Simulation summary

V2O3F (Imma) (at 600 K) was studied in r²SCAN+U, where its median group velocity of heat-carrying phonons along the direction of lowest thermal conductivity equals 2.3 km/s and its median phonon scattering time for heat-carrying modes in the direction of poorest heat conduction equals 2.3 ps.
Within r²SCAN+rVV10 with HSE06 band edges, H at an interstitial site (H_i) in InSbS3 (#62) (in the growth environment that most promotes this defect) is found to have a formation energy (charge +1, Fermi level at VBM) of -0.39 eV, a formation energy (charge 0, Fermi level at VBM) of 1.60 eV and a formation energy (charge -1, Fermi level at VBM) of 3.28 eV.